Calculated properties

Formula  Symmetry  Case  Method  Remark  Result
Bi2OS2  P4/nmm  electrons  r2SCAN + spin-orbit coupling  The undoped crystal's own electrons and holes change the coefficient by 10 μV/K or more up to 10¹⁸ per cm³ at 600 K and up to 10¹⁹ at 900 K, and the second set's often at heavier doping and lower temperature too. Those values hang on the gap, and on giving electrons and holes the same relaxation time. r2SCAN usually makes a gap too narrow. HSE06 gives these bands a gap of 0.64 eV  Seebeck coefficient at 300 K and a carrier concentration of 1e+18 cm⁻³ -470 uV/K; Seebeck coefficient at 300 K and a carrier concentration of 1e+19 cm⁻³ -272 uV/K; Seebeck coefficient at 300 K and a carrier concentration of 1e+20 cm⁻³ -90 uV/K; Seebeck coefficient at 300 K and a carrier concentration of 1e+21 cm⁻³ -19 uV/K
CuGaS2 (copper thiogallate)  Pmn2_1, #31  -  DFT-r2SCAN  -  rms vibrational amplitude of Cu in the a direction at 298 K 0.119 Å; rms displacement of Cu along the b axis at 298 K 0.130 Å; rms displacement of Cu along c at 298 K 0.127 Å; rms vibrational amplitude of Ga in the a direction at 298 K 0.098 Å; rms displacement of Ga along the b axis at 298 K 0.093 Å; rms displacement of Ga along c at 298 K 0.095 Å
BaHOBr  P6_3mc, #186  -  r2SCAN+D3(BJ)  -  static dielectric constant ε_0 6.7
SrRu2Ge2  I4/mmm, #139  -  DFT-r2SCAN  -  first-neighbor distance r(Ru–Ge) 2.43 Å; first-neighbor distance r(Sr–Ru) 3.37 Å